Calculated properties

Q: What does GFN1-xTB (tight binding) give for InGa3P2As2 (Cm)?
A: The lowest Γ-point phonon frequency excluding acoustic modes (imaginary reported as negative) is 45.83 cm-1.

Task: estimate the r2SCAN + spin-orbit coupling result for Ba2ZnAsN (P21/m) (remark: The undoped crystal's own electrons and holes change the coefficient by 10 μV/K or more up to 10¹⁸ per cm³ at 900 K, and the second set's often at heavier doping and lower temperature too. Those values hang on the gap, and on giving electrons and holes the same relaxation time. r2SCAN usually makes a gap too narrow. HSE06 gives these bands a gap of 1.31 eV).
Answer: electrical conductivity per relaxation time σ/τ of the undoped material in its most conductive direction at 600 K 0.0062 ×10¹⁸ per Ω m s, electrical conductivity per relaxation time σ/τ of the undoped material in its most conductive direction at 900 K 0.18 ×10¹⁸ per Ω m s, undoped σ/τ along the second-best conducting axis at 600 K 0.0016 ×10¹⁸ per Ω m s, undoped σ/τ along the second-best conducting axis at 900 K 0.044 ×10¹⁸ per Ω m s, lowest principal conductivity over scattering time at 600 K without doping 0.00068 ×10¹⁸ per Ω m s and lowest principal conductivity over scattering time at 900 K without doping 0.019 ×10¹⁸ per Ω m s

Q: What does r2SCAN meta-GGA give for TaNb2Mo (P4/mmm) (remark: metallic, and in good metals electrons carry most of the heat)?
A: The K/G is 4.42, the longitudinal wave speed cL is 4.90 km/s, the transverse sound velocity is 2.04 km/s, the average sound speed v_avg is 2.31 km/s, the Debye characteristic temperature is 266 K and the glass limit of κ_lat is 0.75 W m-1 K-1.

Task: estimate the r2SCAN+U result for the (0001) facet of NiGeO3 (R-3) (Ni termination above 3 O).
Answer: displacement of surface nickel atoms away from the middle of the slab -0.43 Å

Q: What does r2SCAN meta-GGA give for Zr3FeIr2 (Cmmm)?
A: The Fe atomic magnetic moment μ(Fe) is 2.03 Bohr magnetons.

Task: estimate the r2SCAN meta-GGA result for the (100) facet of HfIn (P4/mmm) (a half-occupied layer of In termination above Hf).
Answer: surface energy 1.54 J m-2

Q: What does HSE06 hybrid DFT give for KSbBr4 (C2/c)?
A: The calculated min. direct gap is 3.61 eV, the calculated band gap including spin-orbit coupling is 3.32 eV and the calculated minimum vertical band gap in the presence of SOC is 3.37 eV.

Q: What does r2SCAN meta-GGA give for BaMnAsF (P4/nmm)?
A: The average partial charge on barium by Bader partitioning is 1.56 e, the average partial charge on manganese by Bader partitioning is 0.79 e, the average partial charge on arsenic by Bader partitioning is -1.49 e and the average partial charge on fluorine by Bader partitioning is -0.86 e.

Q: What does HSE06 + spin-orbit coupling give for n-type conduction in KF (Fm-3m)?
A: The maximum PF/τ at 300 K is 3.1 ×10¹⁰ W/(m K² s), the maximum PF/τ at 600 K is 8.6 ×10¹⁰ W/(m K² s) and the maximum PF/τ at 900 K is 16 ×10¹⁰ W/(m K² s).

Task: estimate the HSE06 + spin-orbit coupling result for n-type conduction in Cu2CdSnTe2S2 (Fmm2).
Answer: highest power factor normalised by the relaxation time at 300 K with a Seebeck coefficient of magnitude no less than 100 microvolts per K 2.8 ×10¹⁰ W/(m K² s)

Q: What does r2SCAN meta-GGA give for Ni2PtGe (Cmcm)?
A: The interband contribution to ε2 at 0.5 eV is 63, the interband contribution to ε2 at 0.75 eV is 48, the interband contribution to ε2 at 1 eV is 33, the interband contribution to ε2 at 1.25 eV is 26, the interband contribution to ε2 at 1.5 eV is 23 and the interband contribution to ε2 at 2 eV is 18.

Q: What does r2SCAN+rVV10 give for Ga2Sn2Bi (P4/mbm)?
A: The NN Ga–Sn separation is 3.01 Å and the NN Sn–Bi separation is 3.25 Å.

Q: What does r2SCAN meta-GGA give for NaNdP2S6 (P-1) (remark: 4f levels left out)?
A: The formation energy relative to the convex hull is 0.0 meV per atom and the crystal density is 2.96 g/cm³.

Task: estimate the HSE06 hybrid DFT result for YAlGeO5 (C2/c).
Answer: calculated bandgap 5.29 eV

Task: estimate the r2SCAN meta-GGA result for AgMg6ScS8 (Fm-3m).
Answer: ΔEf -1.59 eV/atom

Q: What does r2SCAN meta-GGA give for DyCo2Ge2 (I4/mmm)?
A: The interband contribution to ε2 at 3 eV is 11 and the interband contribution to ε2 at 5 eV is 9.1.

Task: estimate the r2SCAN meta-GGA result for MgCoRuP2 (I-4m2).
Answer: Co NQCC (absolute value) 55.5 MHz, highest ν_NQR(Co) 11.9 MHz, principal component of the electric field gradient at the ruthenium site -1.88 ×10²¹ V/m², asymmetry parameter η of the Ru EFG tensor 0.00, Ru NQCC (absolute value) 20.9 MHz and highest ν_NQR(Ru) 6.28 MHz

Q: What does DD-RSH-CAM give for interstitial H in Nb3TeI7 (P3m1)?
A: The trap level Et − Ev (+1/0) is 0.61 eV and the trap depth Ec − Et (+1/0) is 0.74 eV.

Task: estimate the r2SCAN+rVV10 result for K3TlCe2Se6 (C2/m).
Answer: calculated bandgap 0.55 eV

Q: What does r2SCAN + spin-orbit coupling give for Mo5CrGa2 (P-4m2)?
A: The spin magnetization is 0.08 T.

Q: What does r2SCAN meta-GGA give for YPtAl11 (C2/m)?
A: The principal component of the electric field gradient at the yttrium site is 2.39 ×10²¹ V/m² and the asymmetry parameter η of the Y EFG tensor is 0.94.

Task: estimate the PET-OMat-S (machine-learned potential) result for MnRuPt2Ni2 (P2/m).
Answer: incompressibility 164 GPa

Task: estimate the r2SCAN meta-GGA result for zincblende GeSi.
Answer: mean linear CTE at 300 K 4.5 ppm/°C, mean αL (300–1000 K) 5.4 ppm/°C, full-QHA average linear expansion coefficient α at 300 K 4.6 ppm/°C, average Gruneisen parameter at 300 K 0.68, thermal pressure coefficient γV at 300 K 1.1 MPa/K and zero-point volume expansion 0.45 % of volume

Task: estimate the r2SCAN meta-GGA result for Rh5IrPd2 (I4/mmm).
Answer: incompressibility 259 GPa